DFT results

La4Ti5O2S12 (space group Amm2) by DFT (r2SCAN) => La 5d PDOS per atom integrated over occupied states 1.4, occupied La 5d band centre relative to the VBM -3.93 eV, La 4f PDOS per atom integrated over occupied states 0.2, occupied La 4f band centre relative to the VBM -2.96 eV, Ti 3d PDOS per atom integrated over occupied states 2.4, occupied Ti 3d band centre relative to the VBM -2.91 eV
BiN2F5 (space group Immm) by r²SCAN+rVV10 => F 2p PDOS per atom integrated over occupied states 5.5, occupied F 2p band centre relative to the VBM -1.26 eV